r2SCAN + spin-orbit coupling predicts that Ti$_{4}$VS$_{8}$ in R$\bar{3}$m, rhombohedral has an orbital moments (spins along c, V) of -0.024 μB and an orbital moments (spins along a, V) of -0.028 μB.
r2SCAN with HSE06 band edges predicts that a native Mg interstitial in antifluorite Mg$_{2}$C (in the growth that favours it most) (remark: further charges may be stable) has a formation energy with Fermi level in mid gap of 2.79 eV.